First-principles data

The 99Ru Mössbauer spectrum of NbFe2Ru (F-43m) was studied in r2SCAN, where its isomer shift against Ru metal (Ru) equals 0.05 mm/s and its quadrupole coupling (Ru) equals 0.00 mm/s.

Within r²SCAN+D3(BJ), rocksalt OSr is found to have an elastic Debye temperature of 448.9 K. In experiments on it, the Debye temperature is 438.1 K (rock salt, 298 K, from elastic constants, Hill average of single-crystal elastic constants, ultrasonic pulse).

Within r2SCAN, Hf3Mn2RuO (F-43m) is found to have a density of 11.91 g/cm³, an energy above competing phases of 91 meV/atom, a cohesive energy of 6.01 eV/atom and a states at Fermi level of 0.57 per eV per atom.

Within r2SCAN, AcLu3O6 (Cm) (remark: doubtful) is found to have a hole mass (harmonic mean over directions) of 1.336 m_e.

Within r2SCAN, Ba2Pd8P (Amm2) is found to have a field gradient Vzz (Ba) of -4.55 ×10²¹ V/m², a field gradient's asymmetry (Ba) of 0.38, a quadrupole coupling size (Ba) of 26.0 MHz, a highest NQR line (Ba) of 13.3 MHz, a field gradient Vzz (P) of 1.93 ×10²¹ V/m² and a field gradient's asymmetry (P) of 0.70.

Within r2SCAN, GeS₄V₂ (C2/m) is found to have a states at the Fermi level per eV per atom of its element (Ge 4s) of 0.047, a states at the Fermi level per eV per atom of its element (Ge 4p) of 0.026, a states at the Fermi level per eV per atom of its element (V 3d) of 0.32 and a states at the Fermi level per eV per atom of its element (S 3p) of 0.057.

Within r2SCAN, Ba2La3NpN6 (C2/m) is found to have a formation energy of -1.3 eV per atom.

Within r²SCAN with HSE06 band edges, the point defect W_Nb in AlNbO₈Sr₄ (P2₁/c) is found to have a unpaired electrons (charge +1) of 0.00 and a unpaired electrons (charge 0) of 1.

A (100)-oriented surface of LaPd₄Pt₂ (I4/mmm) (terminated by 2 Pd over LaPt₂) was studied in r2SCAN, where its outer atoms move out from slab middle (Pd) equals -0.17 Å.

Within r²SCAN+SOC, AgBiF₄ (I4₁/amd) is found to have a volume of 15 Å³ per atom.

Within r²SCAN+rVV10, a Sc₅Si₃(101̄0)/hexagonal silicon nitride (101̄0) junction is found to have a shortest distance across of 2.22 Å and an interface dipole of -1.71 eV.

FrLi₃S₂ (C2/m) was studied in r2SCAN, where its volume equals 23 Å³ per atom.

a thallium antimony telluride (0001)/gadolinium niobate (221̄) junction was studied in r²SCAN+rVV10, where its work of separation equals 0.375 J/m², its shortest distance across equals 2.59 Å and its interface dipole equals -0.421 eV.

Within r2SCAN, a (010)-oriented surface of NbSnTi (Cmcm) (terminated by Ti over Sn) is found to have an outer atoms move out from slab middle (Ti) of -0.17 Å.

Within r²SCAN+rVV10, C₂₀H₃₈N₂O₈ (P1̄) is found to have an elastic constant (C11) of 25.2 GPa, an elastic constant (C12) of 7.3 GPa, an elastic constant (C13) of 10.2 GPa, an elastic constant (C22) of 21.1 GPa, an elastic constant (C23) of 9.5 GPa and an elastic constant (C33) of 22.1 GPa.

Ga₄La₂PtRh₃ (P4̄m2) was studied in r2SCAN, where its wavelength (dip in reflectance) equals 630 nm and its reflectance (dip in reflectance) equals 48 %.

A (102)-oriented surface of C₂UW (Pnma) was studied in r2SCAN, where its work function equals 3.1 eV.

GaScSeTe₂ (P6₃/mmc) was studied in r²SCAN+rVV10, where its volume equals 29 Å³ per atom.

Within PBEsol, Ba₂O₆TaZr (Fm3̄m) is found to have a Poisson's ratio (Hill average) of 0.277, a longitudinal speed of sound in a polycrystal of 6.298 km/s, a transverse speed of sound in a polycrystal of 3.498 km/s and an elastic Debye temperature of 480.8 K.

Ca₂MoNa₃O₆ (C2/m) was studied in r²SCAN+U, where its distance to the next valence band of its spin equals 1.58 eV.

GaMn₂Ta (P4/mmm) was studied in r2SCAN, where its unscreened plasma energy of free electrons equals 3.05 eV, its least unscreened plasma energy over polarisations equals 1.39 eV, its lowest plasmon equals 19.36 eV, its sunlight absorbed by an opaque piece equals 47 %, its daylight through a 10 nm film equals 20 % and its width of hyperbolic range equals 0.00 eV.

Within r2SCAN, Au₄BiSb₃ (Pm3̄m) is found to have a field gradient Vzz (Bi) of 0.00 ×10²¹ V/m², a field gradient Vzz (Sb) of -1.35 ×10²¹ V/m², a field gradient's asymmetry (Sb) of 0.00, a quadrupole coupling size (Sb) of 17.7 MHz and a highest NQR line (Sb) of 5.31 MHz.

anglesite (PbSO4) (Pnma) was studied in SCAN, where its formation energy equals -1.6 eV per atom. When it is measured, the formation enthalpy is -919.94 kJ/mol (anglesite, 298 K).

Fe₆NiP₄ (P6̄m2) was studied in r2SCAN, where its states at the Fermi level per eV per atom of its element (Fe 3d) equals 0.69, its states at the Fermi level per eV per atom of its element (Ni 3d) equals 0.54 and its states at the Fermi level per eV per atom of its element (P 3p) equals 0.13.